| compound | space group | system | theory | result |
|---|---|---|---|---|
| silver barium tin selenide Ag2BaSnSe4 | I222 | - | HSE06 | calculated minimum vertical gap between the valence and conduction bands 1.23 eV |
| Sc-In-Al compound Sc2InAl | Fm-3m | - | PET-OMat, harmonic, on a structure that the potential relaxed and DFT didn't | frequency of the softest zone-centre optic mode with a machine-learning interatomic potential (negative when imaginary) 167 cm-1; MLIP highest zone-center phonon frequency without the non-analytical correction 242 cm-1; lowest phonon frequency at cell-doubling wavevectors from a machine-learning potential (negative if imaginary) 31 cm-1; largest imaginary phonon frequency from a machine-learning potential (given as negative, 0 if none) 0 cm-1; highest phonon frequency from a machine-learned interatomic potential 281 cm-1; mean phonon frequency ⟨ω⟩ (MLIP) 166 cm-1 |
| lithium aluminum gallium sulfide Li3AlGa2S6 | C2 | two-dimensional crystal, 1 layer | PET-OMat-S+D3(BJ) (machine-learned potential) | energy of cleavage 0.34 J m⁻² |
| CaGeN2 | R-3m | - | PBEsol | conduction-band effective mass 0.29 m₀ |